{"formula": "Hf2ZrCu", "sg": "P4/mmm", "xc": "r2SCAN", "reflectance (450 nm) [%]": 54, "reflectance (550 nm) [%]": 58, "reflectance (633 nm) [%]": 59, "reflectance (650 nm) [%]": 59}
{"formula": "Mg6AgAl2", "sg": "P-62m, No. 189", "xc": "r2SCAN", "reflectance (450 nm) [%]": 84, "reflectance (550 nm) [%]": 82, "reflectance (633 nm) [%]": 83, "reflectance (650 nm) [%]": 83}
{"formula": "Ba2CaPt4Sb3", "sg": "P-4m2, No. 115", "xc": "r2SCAN+rVV10", "reflectance (450 nm) [%]": 37, "reflectance (550 nm) [%]": 43, "reflectance (633 nm) [%]": 53, "reflectance (650 nm) [%]": 53}
{"formula": "ScIr4CuGa2", "sg": "P4/mmm, No. 123", "xc": "r2SCAN", "reflectance (450 nm) [%]": 55, "reflectance (550 nm) [%]": 48, "reflectance (633 nm) [%]": 47, "reflectance (650 nm) [%]": 47}
{"formula": "Ca4BiAsN", "sg": "Cmcm, No. 63", "xc": "r2SCAN+rVV10", "reflectance (450 nm) [%]": 24, "reflectance (550 nm) [%]": 15, "reflectance (633 nm) [%]": 8, "reflectance (650 nm) [%]": 7}
{"formula": "Y3ScPd4", "sg": "Pmmm, No. 47", "xc": "r2SCAN", "reflectance (450 nm) [%]": 35, "reflectance (550 nm) [%]": 46, "reflectance (633 nm) [%]": 60, "reflectance (650 nm) [%]": 62}
{"formula": "Sr2Pd3AgAl4", "sg": "P-4m2, No. 115", "xc": "r2SCAN", "reflectance (450 nm) [%]": 65, "reflectance (550 nm) [%]": 73, "reflectance (633 nm) [%]": 71, "reflectance (650 nm) [%]": 71}
{"formula": "VCr2Ni9", "sg": "P4/mmm, No. 123", "xc": "r2SCAN", "reflectance (450 nm) [%]": 69, "reflectance (550 nm) [%]": 66, "reflectance (633 nm) [%]": 67, "reflectance (650 nm) [%]": 66}
{"formula": "ZrBi", "sg": "Cmcm, No. 63", "xc": "r2SCAN", "reflectance (450 nm) [%]": 45, "reflectance (550 nm) [%]": 49, "reflectance (633 nm) [%]": 51, "reflectance (650 nm) [%]": 50}
{"formula": "NaAg2PtBr8", "sg": "P2/m, No. 10", "xc": "r2SCAN+rVV10", "reflectance (450 nm) [%]": 19, "reflectance (550 nm) [%]": 20, "reflectance (633 nm) [%]": 18, "reflectance (650 nm) [%]": 19}
{"formula": "Y4Ni2Pd", "sg": "I-42d", "xc": "r2SCAN", "reflectance (450 nm) [%]": 56, "reflectance (550 nm) [%]": 54, "reflectance (633 nm) [%]": 59, "reflectance (650 nm) [%]": 60}
{"formula": "Ag3Zn2In2", "sg": "P-1, No. 2", "xc": "r2SCAN", "reflectance (450 nm) [%]": 78, "reflectance (550 nm) [%]": 76, "reflectance (633 nm) [%]": 77, "reflectance (650 nm) [%]": 77}
{"formula": "Mg2HfZr3N6", "sg": "C2/m, No. 12", "xc": "r2SCAN", "reflectance (450 nm) [%]": 18, "reflectance (550 nm) [%]": 8, "reflectance (633 nm) [%]": 16, "reflectance (650 nm) [%]": 22}
{"formula": "Y5SbAs4", "sg": "I4/m, No. 87", "xc": "r2SCAN+rVV10", "reflectance (450 nm) [%]": 36, "reflectance (550 nm) [%]": 36, "reflectance (633 nm) [%]": 37, "reflectance (650 nm) [%]": 38}
{"formula": "AgZn3Al2", "sg": "Pmc21, No. 26", "xc": "r2SCAN", "reflectance (450 nm) [%]": 84, "reflectance (550 nm) [%]": 84, "reflectance (633 nm) [%]": 83, "reflectance (650 nm) [%]": 82}
{"formula": "AcRu2Si2", "sg": "I4/mmm", "xc": "r2SCAN", "reflectance (450 nm) [%]": 39, "reflectance (550 nm) [%]": 47, "reflectance (633 nm) [%]": 44, "reflectance (650 nm) [%]": 43}